When Mn on Zn's site in CdZnTe2 [Cm] (site 2a at 0.49 0 0.49) is calculated with r²SCAN+rVV10 with HSE06 band edges, the unpaired electrons (charge 0) is 5.

When a La monovacancy (V_La) in Hf2CuLaN4 [Cmcm, #63] is calculated with r²SCAN with HSE06 band edges, the unpaired electrons (charge -2) is 1 and the unpaired electrons (charge -3) is 0.00.

When interstitial F in SrSb2F12 [P-1] is calculated with r²SCAN+rVV10 with HSE06 band edges, the unpaired electrons (charge +1) is 0.00, the unpaired electrons (charge 0) is 1 and the unpaired electrons (charge -1) is 0.00.

We ran r²SCAN with HSE06 band edges on a Cu monovacancy (V_Cu) in sulvanite NbCu3S4 [P-43m, #215] and found that its unpaired electrons (charge 0) is 1 and its unpaired electrons (charge -1) is 0.00.

We ran r²SCAN with HSE06 band edges on a Ce-for-Mg substitution (Ce_Mg) in Ga2MgGeN4 [I-42m, #121] (remark: further charges may be stable) and found that its unpaired electrons (charge +2) is 0.00 and its unpaired electrons (charge +1) is 1.

When an I monovacancy (V_I) in ThNI [P4/nmm, #129] is calculated with r²SCAN+rVV10 with HSE06 band edges (remark: further charges may be stable), the unpaired electrons (charge +1) is 0.00, the unpaired electrons (charge 0) is 1 and the unpaired electrons (charge -1) is 0.00.

When S vacancy in NaCuZrS3 [Cmcm] (site 8f at 0 0.37 0.56) is calculated with r²SCAN with HSE06 band edges, the unpaired electrons (charge +2) is 0.00, the unpaired electrons (charge +1) is 1 and the unpaired electrons (charge 0) is 0.00.

We ran r²SCAN with HSE06 band edges on a Mn-for-Sn substitution (Mn_Sn) in AgSnO5As [C2/c, #15] (remark: further charges may be stable) and found that its unpaired electrons (charge 0) is 3 and its unpaired electrons (charge -1) is 4.

When Ge on As's site in As2O5 [P212121] (site 4a at 0.12 0.65 0.9) is calculated with r²SCAN with HSE06 band edges, the unpaired electrons (charge +1) is 0.00, the unpaired electrons (charge 0) is 1 and the unpaired electrons (charge -1) is 0.00.

When a Br-for-Se substitution (Br_Se) in Mg2TeSe [I-42d, #122] is calculated with r²SCAN+rVV10 with HSE06 band edges, the unpaired electrons (charge +1) is 0.00 and the unpaired electrons (charge 0) is 1.

When O on P's site in Ga3AlP4 [P-43m] is calculated with r²SCAN with HSE06 band edges, the unpaired electrons (charge +1) is 0.00, the unpaired electrons (charge 0) is 1 and the unpaired electrons (charge -1) is 0.00.

We ran r²SCAN with HSE06 band edges on Ga on Ge's site in type-II clathrate Ge [Fd-3m] (site 96g at 0.07 0.07 0.37) and found that its unpaired electrons (charge 0) is 1 and its unpaired electrons (charge -1) is 0.00.

We ran r²SCAN with HSE06 band edges on an O monovacancy (V_O) in NbGaO4 [C2/m, #12] (site 4i at 0.14 0 0.02) and found that its unpaired electrons (charge +2) is 0.00, its unpaired electrons (charge 0) is 0.00 and its unpaired electrons (charge -1) is 1.

We ran r²SCAN with HSE06 band edges on a Mg-for-Sc substitution (Mg_Sc) in ScY3O6 [Ia-3, #206] and found that its unpaired electrons (charge +1) is 0.00, its unpaired electrons (charge 0) is 1 and its unpaired electrons (charge -1) is 0.00.

When a Li monovacancy (V_Li) in Nb6LiCl19 [Pmma, #51] is calculated with r²SCAN+rVV10 with HSE06 band edges, the unpaired electrons (charge 0) is 1 and the unpaired electrons (charge -1) is 0.00.

When a Mo-for-Zr substitution (Mo_Zr) in polar orthorhombic ZrO2 is calculated with r²SCAN with HSE06 band edges, the unpaired electrons (charge +2) is 0.00, the unpaired electrons (charge +1) is 1, the unpaired electrons (charge 0) is 2, the unpaired electrons (charge -1) is 3, the unpaired electrons (charge -2) is 2 and the unpaired electrons (charge -3) is 1.